DFT results

At the r²SCAN+rVV10 level, the (0001) surface plane of Ta₄Sr₅O₁₅ (space group No. 164) shows an E_surf of 1.1 J/m2. At the TM level, the (110) surface plane of PdY₂Ca (space group No. 123) (film 7.5 angstroms in thickness) (remark: doubtful: it includes the strain energy of another functional's geometry) shows an E_surf of 0.9 J/m2. According to DFT-r2SCAN, the (130) surface plane of Ni₉Sr₂Ge (space group No. 65) has an E_surf of 1.5 J/m2. According to DFT-r2SCAN, the (100) surface plane of TiMnBi₂O₆ (space group No. 4) has an E_surf of 0.7 J/m2. At the DFT-r2SCAN level, the (100) surface plane of AlGaZnO₄ (space group No. 74) (terminated by a half-occupied layer of O, with a half-occupied layer of Al, a half-occupied layer of O and ZnGaO₂ beneath) shows an E_surf of 1.9 J/m2. According to r²SCAN+rVV10, the (110) surface plane of Ta₂Hg₂O₇ pyrochlore (remark: may be polar) has an E_surf of 1.5 J/m2. According to DFT-r2SCAN, the (11-1) surface of KAsOF4 (space group P21/c) (ending in F (out of 3 F) over 2 F (out of 3 F) and O) has an E_surf of 0.1 J/m2. According to DFT-r2SCAN, the (10-10) surface of ThFe2 (space group P63/mmc) has an E_surf of 1.4 J/m2. At the r²SCAN+U+rVV10 level, the (100) surface of FeBrCl2 (space group C2/c) shows an E_surf of 0.1 J/m2. At the DFT-PBEsol level, the (112̄0) surface plane of ordered Mg₀.₄Cd₀.₆S₀.₈Se₀.₂ (space group No. 160) (film 4.1 angstroms in thickness) shows an E_surf of 0.4 J/m2. According to DFT-r2SCAN, the (116) surface plane of WNb₃ (space group No. 65) has an E_surf of 2.5 J/m2. At the DFT-r2SCAN level, the (116) surface plane of Al₃Co₄Ti (space group No. 139) shows an E_surf of 2.6 J/m2. According to DFT-r2SCAN, the (041) surface plane of YB₂C₃ (space group No. 65) has an E_surf of 1.8 J/m2. At the DFT-r2SCAN level, the (010) surface of Cu2Au5Al (space group Pbam) shows an E_surf of 1.1 J/m2. At the DFT-r2SCAN level, the (011) surface of NdCuTe2 (space group P21/c) shows an E_surf of 0.3 J/m2. According to DFT-r2SCAN, the (101̄1) surface plane of Zn₂Pt₂LaBa (space group No. 164) (terminated by a half-occupied layer of Ba, with Zn beneath) has an E_surf of 0.9 J/m2.